We ran r2SCAN+rVV10 on monoclinic C13H9BrF3N (P2_1/m, monoclinic) and found that its 4p orbital population per Br atom (occupied states) is 5.0, its bromine 4p band centre (filled states only, valence band top at zero) is -2.11 eV, its 2p orbital population per F atom (occupied states) is 5.1 and its fluorine 2p band centre (filled states only, valence band top at zero) is -6.01 eV.